Q: What does r²SCAN give for monoclinic Tl2Ag2TeS4 (C2/m)?
A: The electron mass in a direction 18° away from the perpendicular to the b–c plane is 0.16 mₑ, the electron m* (∥ b) is 0.19 mₑ and the conduction-band effective mass at 18° from the c axis is 1.0 mₑ.

Q: What does r2SCAN+rVV10 give for rhombohedral NiS2 (R-3m)?
A: The effective mass of electrons in the (001) plane is 0.39 mₑ and the me*[001] is 0.76 mₑ.

Q: What does r²SCAN give for Al2CS (P-4m2)?
A: The effective mass of electrons in the (001) plane is 0.28 mₑ and the me*[001] is 0.29 mₑ.

Q: What does r²SCAN give for trigonal LiAcSbH (P3m1)?
A: The effective mass of electrons in the (001) plane is 0.29 mₑ and the me*[001] is 0.55 mₑ.

Task: estimate the r²SCAN result for monoclinic Na2In2SiS6 (Cc).
Answer: electron effective mass in a direction tilted 4 degrees from the perpendicular to the ab plane 0.38 mₑ, electron effective mass along a direction 4° from [100] 0.43 mₑ and electron m* (∥ b) 0.47 mₑ

Q: What does r2SCAN+rVV10 give for monoclinic RuHCl5 (C2/c)?
A: The me*[001] is 3.0 mₑ and the electron m* (∥ b) is 48 mₑ.

Task: estimate the r²SCAN result for trigonal Bi2In4S9 (P-3c1).
Answer: effective mass of electrons in the (001) plane 0.56 mₑ and me*[001] 1.8 mₑ

Q: What does r2SCAN+rVV10 give for orthorhombic K4ZnBi2 (C2221)?
A: The me*[001] is 0.15 mₑ, the me*[100] is 0.19 mₑ and the electron m* (∥ b) is 0.20 mₑ.

Q: What does r2SCAN+rVV10 give for triclinic C7H5ClN2O2 (P-1)?
A: The effective mass mn* for electrons 13° away from [1−10] is 1.8 mₑ, the effective mass mn* for electrons 13° away from [110] is 4.0 mₑ and the electron effective mass in a direction tilted 13 degrees from the perpendicular to the ab plane is 10 mₑ.

Task: estimate the r²SCAN result for trigonal LiNdBe2H8 (P-3).
Answer: effective mass of electrons in the (001) plane 0.55 mₑ and me*[001] 3.4 mₑ

Q: What does r2SCAN+U give for monoclinic Na2CuMnF8 (C2/m)?
A: The conduction-band effective mass at 9° from the c axis is 5.2 mₑ, the electron m* (∥ b) is 26 mₑ and the electron mass in a direction 9° away from the perpendicular to the b–c plane is 26 mₑ.

Task: estimate the r2SCAN+rVV10 result for Cs2Hg2MnCl4 (I4/mmm).
Answer: effective mass of electrons in the (001) plane 1.6 mₑ and me*[001] 0.19 mₑ

Q: What does r2SCAN+rVV10 give for monoclinic Y4Te3S4 (C2/m)?
A: The effective mass mn* for electrons 2° away from [10−1] is 0.15 mₑ, the electron m* (∥ b) is 2.7 mₑ and the effective mass mn* for electrons 2° away from [101] is 4.6 mₑ.

Task: estimate the r2SCAN+rVV10 result for monoclinic K3Pr2AcS6 (C2/m).
Answer: electron m* (∥ b) 0.53 mₑ, electron mass in a direction 9° away from the perpendicular to the b–c plane 0.56 mₑ and conduction-band effective mass at 9° from the c axis 0.71 mₑ

Q: What does r²SCAN give for monoclinic Li2Nb4O11 (C2/c)?
A: The effective mass of electrons along the ab-plane normal is 1.0 mₑ, the electron m* (∥ b) is 1.7 mₑ and the me*[100] is 1.9 mₑ.

Q: What does r²SCAN give for orthorhombic BaPbGa4O8 (Imm2)?
A: The me*[001] is 1.4 mₑ, the me*[100] is 2.0 mₑ and the electron m* (∥ b) is 2.9 mₑ.

Q: What does r2SCAN+U give for monoclinic LiCeO2 (P21/c)?
A: The electron mass in a direction 14° away from the perpendicular to the b–c plane is 1.5 mₑ, the conduction-band effective mass at 14° from the c axis is 4.5 mₑ and the electron m* (∥ b) is 10 mₑ.

Q: What does r²SCAN give for trigonal Rb3KTl2H6 (P-3m1)?
A: The effective mass of electrons in the (001) plane is 0.41 mₑ and the me*[001] is 0.42 mₑ.

Q: What does r2SCAN+U give for tetragonal CuMg14NiO16 (P4/mmm)?
A: The effective mass of electrons in the (001) plane is 36 mₑ and the me*[001] is 1.5 mₑ.

Task: estimate the r2SCAN+U result for triclinic MnV5(PO4)6 (P1).
Answer: effective mass mn* for electrons 7° away from [10−1] 39 mₑ

Task: estimate the r2SCAN+rVV10 result for triclinic C13H20O3 (P-1).
Answer: conduction-band effective mass at 15° from the c axis 6.6 mₑ and electron effective mass along a direction 3° from [100] 20 mₑ

Q: What does r2SCAN+rVV10 give for triclinic C16H30CrO4P2 (P-1)?
A: The electron effective mass along a direction 10° from [100] is 6.7 mₑ and the effective electron mass along a direction 8° from [010] is 20 mₑ.

Task: estimate the r²SCAN result for monoclinic BaLaBS4 (P21/m).
Answer: electron m* (∥ b) 0.83 mₑ, conduction-band effective mass at 3° from the c axis 0.95 mₑ and electron mass in a direction 3° away from the perpendicular to the b–c plane 1.9 mₑ

Task: estimate the r2SCAN+rVV10 result for monoclinic C2H10CdCl4N2 (P21/c).
Answer: conduction-band effective mass at 9° from the c axis 0.55 mₑ, electron m* (∥ b) 0.57 mₑ and electron mass in a direction 9° away from the perpendicular to the b–c plane 0.72 mₑ

Task: estimate the r²SCAN result for rhombohedral Na2AmIO6 (R-3).
Answer: effective mass of electrons in the (001) plane 5.5 mₑ and me*[001] 4.1 mₑ

Task: estimate the r²SCAN result for ZnBe3O4 (I-42m).
Answer: effective mass of electrons in the (001) plane 0.45 mₑ and me*[001] 0.47 mₑ

Task: estimate the r2SCAN+rVV10 result for orthorhombic TiTeSe4 (Imma).
Answer: me*[100] 0.21 mₑ, electron m* (∥ b) 1.4 mₑ and me*[001] 8.0 mₑ

Task: estimate the r²SCAN result for LiYbAlCl6 (P-31c).
Answer: effective mass of electrons in the (001) plane 1.3 mₑ and me*[001] 1.1 mₑ

Task: estimate the r2SCAN+rVV10 result for monoclinic C2H8FN4O4P (Cc).
Answer: me*[100] 2.0 mₑ and electron m* (∥ b) 12 mₑ

Task: estimate the r2SCAN+rVV10 result for monoclinic C6H7NO2S (Pc).
Answer: conduction-band effective mass at 19° from the c axis 2.9 mₑ, electron m* (∥ b) 4.1 mₑ and electron mass in a direction 19° away from the perpendicular to the b–c plane 4.4 mₑ

Q: What does r2SCAN+rVV10 give for trigonal KCaErCl6 (P-31c)?
A: The effective mass of electrons in the (001) plane is 2.3 mₑ and the me*[001] is 7.5 mₑ.

Q: What does r²SCAN give for orthorhombic SmScSe3 (Cmcm)?
A: The me*[100] is 0.41 mₑ, the me*[001] is 0.71 mₑ and the electron m* (∥ b) is 0.82 mₑ.